Simulation summary

According to r²SCAN+U, rhombohedral Ge1 In2 Ni1 O6 (#146) has a volume of 11.0 Å³ per atom.
According to r²SCAN, ScAu2Zn3 (P6/mmm) has a states at the Fermi level per eV per atom of its element (Sc 3d) of 0.87, a states at the Fermi level per eV per atom of its element (Au 5d) of 0.045 and a states at the Fermi level per eV per atom of its element (Zn 3d) of 0.005.
According to r²SCAN, a-Si₀.₆₅Sr₀.₁₈Mg₀.₁₇O₁.₄₁₄N₀.₁₅₇ (remark: a learned potential made the glass) has a formation energy of -2.798 eV/atom.
At the r²SCAN level, monoclinic sodium rhenium sulfide (Na₂Re₃S₆) (#15) shows an elastic constant (C46) of -0.2 GPa.
According to r²SCAN+rVV10, monoclinic sodium erbium chloride (NaErCl₄) (#13) has a shear modulus of 10.9 GPa, a Young's modulus of 28.5 GPa, a Poisson ratio of 0.31, a density of 3.51 g/cm³, a hydrostatic bulk modulus of 24.2 GPa and a universal anisotropy index of 0.83.
At the r²SCAN level, tetragonal Hf₃ZrZn₂ intermetallic (#123) shows an elastic constant (C11) of 175 GPa, an elastic constant (C12) of 69.7 GPa, an elastic constant (C13) of 102 GPa, an elastic constant (C33) of 134 GPa, an elastic constant (C44) of 91.2 GPa and an elastic constant (C66) of 57.8 GPa.
According to GGA-PBEsol, tetragonal lanthanum osmium silicide (LaOsSi₃) (#107) (-3% biaxial strain in the (001) plane) has a lowest optical phonon at the zone centre (negative if imaginary) of 128.6 cm⁻¹.
According to r²SCAN, CeVOTe2 (C2/m) has a site moments (Ce) of 0.80 μB.
According to HSE, K3Mg2BiO6 (C2/m) has a lowest optical phonon at the zone centre (negative if imaginary) of 109.5 cm⁻¹.
At the r²SCAN level, orthorhombic YScMg intermetallic (#63) shows a reflectance (450 nm) of 56 %, a reflectance (550 nm) of 58 %, a reflectance (633 nm) of 57 % and a reflectance (650 nm) of 56 %.
At the r²SCAN with HSE06 band edges level, v_Zr in tetragonal barium zirconium titanium oxide (Ba₄Zr₃TiO₁₂) (#107) (site 2a at 0 0 0.25, in the growth that favours it most) (remark: By its imaginary polar vibration the perfect crystal would distort at 0 K, and these numbers are for the undistorted form) shows a formation energy with Fermi level at valence band top (charge +3) of 2.22 eV, a formation energy with Fermi level at valence band top (charge +1) of 4.38 eV, a formation energy with Fermi level at valence band top (charge 0) of 5.42 eV, a formation energy with Fermi level at valence band top (charge -1) of 7.05 eV and a formation energy with Fermi level at valence band top (charge -2) of 8.88 eV.
At the r²SCAN level, cubic strontium platinum indium oxide (Sr₂PtInO₆) (#225) shows a nearest neighbours (Pt–O) of 1.96 Å, a nearest neighbours (In–O) of 2.09 Å and a nearest neighbours (Sr–O) of 2.86 Å.
At the r²SCAN+SOC level, monoclinic Ba4 Ge1 I4 (#12) shows a r2SCAN gap with the coupling of 0.50 eV.
At the r²SCAN+rVV10 level, trigonal silver copper bromide (Ag₂CuBr₃) (#156) shows an electron effective mass of 0.22 electron masses.
According to HSE06+D3, monoclinic B15 N16 P1 (#5) has a magnetic moment of 0.00 μB per atom.
At the r²SCAN with HSE06 band edges level, Cd3Hf on amorphous ZrO2 (remark: a learned potential made the glass; doubtful) shows a hole barrier of 4.119 eV.